Calculated properties

At the r²SCAN+rVV10 level, SnSbAsSe (R3m) shows an electric field gradient (EFG) Vzz at arsenic nuclei of -5.59 ×10²¹ V/m², a η of the EFG at As of 0.00, a magnitude of the As quadrupole coupling constant of 42.1 MHz, a position of the highest-frequency peak in the arsenic NQR spectrum of 21.0 MHz, an electric field gradient (EFG) Vzz at selenium nuclei of -1.93 ×10²¹ V/m² and a η of the EFG at Se of 0.00.
At the r²SCAN+rVV10 level, TlAgZrSe3 (P21/m) shows an electric field gradient (EFG) Vzz at thallium nuclei of 4.71 ×10²¹ V/m², a η of the EFG at Tl of 0.93, an electric field gradient (EFG) Vzz at silver nuclei of -1.30 ×10²¹ V/m², a η of the EFG at Ag of 0.65, an electric field gradient (EFG) Vzz at zirconium nuclei of -3.96 ×10²¹ V/m² and a η of the EFG at Zr of 0.60.
At the r2SCAN meta-GGA level, Sc4NiCu2Ga (R-3m) shows an electric field gradient (EFG) Vzz at nickel nuclei of 0.98 ×10²¹ V/m², a η of the EFG at Ni of 0.00, a magnitude of the Ni quadrupole coupling constant of 3.84 MHz, a position of the highest-frequency peak in the nickel NQR spectrum of 1.92 MHz, an electric field gradient (EFG) Vzz at copper nuclei of -0.02 ×10²¹ V/m² and an electric field gradient (EFG) Vzz at gallium nuclei of -1.47 ×10²¹ V/m².
According to r2SCAN meta-GGA, ordered SrPdGa0.5Al0.5 (Ibam) has an electric field gradient (EFG) Vzz at strontium nuclei of 1.84 ×10²¹ V/m², a η of the EFG at Sr of 0.05, a magnitude of the Sr quadrupole coupling constant of 13.5 MHz, a position of the highest-frequency peak in the strontium NQR spectrum of 2.26 MHz, an electric field gradient (EFG) Vzz at palladium nuclei of 1.08 ×10²¹ V/m² and a η of the EFG at Pd of 0.20.
At the r2SCAN meta-GGA level, TiNb3Ga2N2 (P3m1) shows an electric field gradient (EFG) Vzz at titanium nuclei of 1.43 ×10²¹ V/m², a η of the EFG at Ti of 0.00, a magnitude of the Ti quadrupole coupling constant of 8.54 MHz and a position of the highest-frequency peak in the titanium NQR spectrum of 1.83 MHz.
At the r²SCAN+rVV10 level, Ba2Ca2Sb2F (I4/mmm) shows an electric field gradient (EFG) Vzz at fluorine nuclei of -1.68 ×10²¹ V/m² and a η of the EFG at F of 0.00.
At the r2SCAN meta-GGA level, Ca5YMg6 (Immm) shows an electric field gradient (EFG) Vzz at yttrium nuclei of -1.00 ×10²¹ V/m² and a η of the EFG at Y of 0.04.
At the r²SCAN+rVV10 level, Ba8Bi5F (I-4) shows an electric field gradient (EFG) Vzz at fluorine nuclei of -0.93 ×10²¹ V/m² and a η of the EFG at F of 0.00.